DFT results

With DFT-PBEsol, we obtain for EuLi2Ag3 [#65] a cell volume (12 atoms) of 233.6 Å³.